Simulation summary

When Mg2Pd4Pt3 in C2/m is calculated with r²SCAN, the cell volume is 274.3 Å³ and the number of atoms in the cell is 18.
When trigonal potassium sodium copper selenide KNaCu2Se2 in P-3m1 is calculated with PBEsol, the cell volume is 129.6 Å³ and the number of formula units Z is 1.
We ran r²SCAN on orthorhombic Ba4GaO8Sb in Cmmm and found that its cell volume (28 atoms) is 441.6 Å³.
We ran r²SCAN+U on rhombohedral magnesium iron tungsten oxide Mg2FeWO6 in R32 and found that its cell volume (hexagonal axes, 120 atoms) is 1297 Å³.
When PtPdAgSb in F-43m is calculated with HISS+SOC, the cell volume is 271.4 Å³ and the number of atoms in the cell is 16.
When Co3IrGe4 in C2/m is calculated with r²SCAN, the cell volume is 220.2 Å³ and the number of atoms in the cell is 16.
When cubic MnCo2Sn intermetallic in Fm-3m is calculated with PET-OMat-S (machine-learned potential), the cell volume (16 atoms) is 214.7 Å³.
We ran r²SCAN+U on orthorhombic manganese gallium oxide MnGaO3 in Cmcm and found that its cell volume (20 atoms) is 210.0 Å³.
When triclinic rubidium tin aluminum fluoride RbSnAlF6 in P1 is calculated with PET-MAD-S 1.6+D3(BJ) (machine-learned potential) (remark: doubtful), the cell volume (Z = 1) is 135.5 Å³ and the volume per atom is 15.06 Å³.
We ran SevenNet-0 (machine-learned potential) on rhombohedral lithium iridium osmium oxide Li2IrOsO6 in R-3 and found that its cell volume (hexagonal axes) is 303.8 Å³ and its number of formula units Z is 3.
We ran rev-vdW-DF2 on trigonal mercury gallium iodide HgGaI in P3m1 and found that its cell volume is 98.50 Å³ and its number of atoms in the cell is 3.
When W8Pd in I4/mmm is calculated with HISS, the cell volume is 282.5 Å³ and the number of formula units Z is 2.
When tetragonal copper beryllium sulfide CuBe15S16 in I-42m is calculated with r²SCAN, the cell volume is 939.5 Å³, the number of atoms in the cell is 64 and the volume per atom is 14.68 Å³.
We ran r²SCAN on Ta5Ti in P-6m2 and found that its cell volume (Z = 1) is 109.1 Å³.
When triclinic Sr(OH)Br·4H2O in P-1 is calculated with r²SCAN+rVV10, the cell volume (Z = 2) is 325.1 Å³.
When tetragonal Tm2Mn2In intermetallic in P4/mbm is calculated with PBE, the cell volume is 210.8 Å³ and the number of atoms in the cell is 10.
When tetragonal Sc2HfCu intermetallic in P4/mmm is calculated with vdW-DF3-opt2, the cell volume (4 atoms) is 77.72 Å³.
We ran r²SCAN+D3(BJ) on monoclinic zirconium titanium selenide ZrTiSe4 in P2/m and found that its cell volume (6 atoms) is 142.0 Å³.
When orthorhombic YMg7Ag5 intermetallic in Imm2 is calculated with r²SCAN, the cell volume (26 atoms) is 525.2 Å³ and the volume per atom is 20.20 Å³.
We ran r²SCAN on orthorhombic O4SbSc in P2_12_12 and found that its cell volume is 139.1 Å³, its number of atoms in the cell is 12 and its volume per atom is 11.59 Å³.
When hexagonal molybdenum monophosphide is calculated with PET-OMat-S (machine-learned potential), the cell volume is 28.99 Å³ and the number of atoms in the cell is 2.
We ran r²SCAN on tetragonal LiTbMg5 intermetallic in I-4m2 and found that its cell volume is 328.7 Å³ and its number of atoms in the cell is 14.
We ran RPBE+D3 on ZnSiN2 in P-6m2 and found that its cell volume is 46.21 Å³ and its number of atoms in the cell is 4.
When trigonal scandium indium nitride ScInN2 in P3m1 is calculated with PBE, the cell volume is 121.1 Å³ and the number of formula units Z is 2.